First-principles data

A (110) film of Cu4Al (about 12 Å thick ({210} on the underlying cubic axes), with Ni for the outermost Cu) was studied in r²SCAN, where its electronic density of states near the Fermi level (within about 0.2 eV) equals 0.410 states/eV per atom.
Within r2SCAN+rVV10, ZnIn$_{2}$Te$_{3}$S [P1] is found to have a Zn–S nearest-neighbor distance of 2.35 Å, an In–S nearest-neighbor distance of 2.51 Å and a Zn–Te nearest-neighbor distance of 2.65 Å.
YMg$_{3}$In$_{2}$ [C2/m] was studied in r²SCAN (remark: metallic, and in good metals electrons carry most of the heat), where its bulk modulus divided by modulus of rigidity equals 1.69, its speed of longitudinal sound waves equals 4.43 km s⁻¹, its transverse sound velocity equals 2.55 km s⁻¹, its v$_{m}$ equals 2.83 km s⁻¹, its T$_{D}$ equals 292 K and its minimum lattice thermal conductivity equals 0.64 W/mK.
MoRh$_{4}$Pt$_{2}$ [P1] was studied in r²SCAN, where its 4d orbital population per Mo atom (occupied states) equals 5.0, its occupied Mo 4d band center relative to the Fermi level equals -3.39 eV, its 4d orbital population per Rh atom (occupied states) equals 8.2, its occupied Rh 4d band center relative to the Fermi level equals -3.00 eV, its 5d orbital population per Pt atom (occupied states) equals 8.8 and its occupied Pt 5d band center relative to the Fermi level equals -4.06 eV.
Pb2InNpCl8 [P2/m] was studied in r2SCAN+U, where its enthalpy of formation equals -1.61 eV/atom.
Within r2SCAN + spin-orbit coupling, valence-band holes in In(TeO$_{3}$)Cl [P2$_{1}$/c] is found to have a Seebeck coefficient S at T = 900 K and doping concentration 1e+18 cm⁻³ of 817 uV/K, a Seebeck coefficient S at T = 900 K and doping concentration 1e+19 cm⁻³ of 619 uV/K, a Seebeck coefficient S at T = 900 K and doping concentration 1e+20 cm⁻³ of 421 uV/K and a Seebeck coefficient S at T = 900 K and doping concentration 1e+21 cm⁻³ of 228 uV/K.
Zn2Ga3Ge2 [R-3m] (no spin) was studied in r²SCAN, where its calculated band gap E$_{g}$ equals 0.00 eV.
Within r²SCAN, Bi$_{2}$(SO$_{4}$)$_{3}$ [C2/c] is found to have a B$_{0}$ of 40 GPa.
ThGeN [P2$_{1}$/m] was studied in r²SCAN, where its 6d orbital population per Th atom (occupied states) equals 1.9, its occupied Th 6d band center relative to the Fermi level equals -3.27 eV, its 5f orbital population per Th atom (occupied states) equals 0.6, its occupied Th 5f band center relative to the Fermi level equals -2.09 eV, its 4s orbital population per Ge atom (occupied states) equals 1.4 and its occupied Ge 4s band center relative to the Fermi level equals -8.33 eV.
Within r²SCAN, ZrNb$_{2}$O$_{6}$ [P4$_{2}$/mnm] is found to have a magnetic moment of 0.22 μB/atom.
Within r²SCAN, the (001) surface of Sr2PO3N [Pnma] (ending in Sr over 2 O) is found to have a surface relaxation Δz of the outer Sr atoms (relative to the slab center, outward positive) of -0.18 Å.
Within r2SCAN+U, KAcCuO3 [C2/m] is found to have a largest sphere-integrated spin magnetisation of 0.53 μ_B.